With GFN1-xTB (tight binding), we obtain for TiV2CrC4 [R3m] a volume of 8.5 Å^3/atom.

With r2SCAN+D4, we obtain for alpha-SnS [Pnma] a net spin moment of 0.00 μB/atom.

Calculations on Rh7Ga [Fm-3m] with r2SCAN yield a calculated bandgap of 0.00 eV.

Calculations on VCr6Mn2 [C2/m] with r2SCAN yield a ΔEf of 0.22 eV per atom.

Calculations on BiPaS4 [C2/m] with HSE06 yield a calculated 1L band gap of 2.51 eV.

Calculations on In migration by the vacancy mechanism in ZnO [P63mc] (wurtzite, on Zn's site, paired with a vacancy of Zn, charge -1) with HSE06 yield an energy barrier for migration within the (0 0 1) plane of 1.22 eV and a maximum E_saddle among steps that move the dopant of 0.75 eV.

Calculations on Ca2SSe [R-3m] (uniaxial strain ε = +0.75% along [0001]) with HSE06 yield a calculated minimum direct band gap of 3.976 eV.

Calculations on TaWMo2S8 [Cm] ((100) plane strained biaxially by -1.2%) with GFN1-xTB (tight binding) yield an electronic density of states near the Fermi level (within about 0.4 eV) of 0.361 states/eV per atom, a strain-induced change in total energy of 3.177 meV per atom and an avg. in-plane stress (+ = tension) of -2.594 GPa.